First-principles data

r2SCAN+rVV10 predicts that Na2CeThTe4 (space group P2/m) has a product of resistivity and electron mean free path along the least favourable axis of 49.1 ×10⁻¹⁶ Ω m² and a transport spin polarization P_t of -1 %.

r2SCAN meta-GGA predicts that Ti2Nb3Zn3 (space group Pmmm) has a product of resistivity and electron mean free path along the least favourable axis of 26.3 ×10⁻¹⁶ Ω m².

r2SCAN meta-GGA gives VMo2Pd8 (space group C2/m) a product of resistivity and electron mean free path along the least favourable axis of 23.8 ×10⁻¹⁶ Ω m².

r2SCAN meta-GGA predicts that Ca2Cu7Al3 (space group P2/m) has a product of resistivity and electron mean free path along the least favourable axis of 14.5 ×10⁻¹⁶ Ω m².

r2SCAN meta-GGA gives Mn2AgAu6 (space group C2/m) a product of resistivity and electron mean free path along the least favourable axis of 23.3 ×10⁻¹⁶ Ω m².

r2SCAN meta-GGA predicts that Li2IrPdN (space group P4/mmm) has a product of resistivity and electron mean free path along the least favourable axis of 15.1 ×10⁻¹⁶ Ω m².

r2SCAN meta-GGA predicts that Ca2Rh3Ir2B4 (space group Fmmm) has a product of resistivity and electron mean free path along the least favourable axis of 21.2 ×10⁻¹⁶ Ω m².

r2SCAN meta-GGA predicts that Zr3Co8Cu (space group R3m) has a product of resistivity and electron mean free path along the least favourable axis of 18.1 ×10⁻¹⁶ Ω m² and a transport spin polarization P_t of 50 %.

r2SCAN meta-GGA gives La2AgAu3 (space group Imm2) a product of resistivity and electron mean free path along the least favourable axis of 23.1 ×10⁻¹⁶ Ω m².

r2SCAN+U gives RbV3F9 (space group P6/mmm) a product of resistivity and electron mean free path along the least favourable axis of 184 ×10⁻¹⁶ Ω m² and a transport spin polarization P_t of 100 %.

r2SCAN meta-GGA predicts that Ti4Zn2In3 (space group C2/m) has a product of resistivity and electron mean free path along the least favourable axis of 65.7 ×10⁻¹⁶ Ω m².

r2SCAN meta-GGA gives Sr2AuIn7 (space group P-4m2) a product of resistivity and electron mean free path along the least favourable axis of 68.8 ×10⁻¹⁶ Ω m².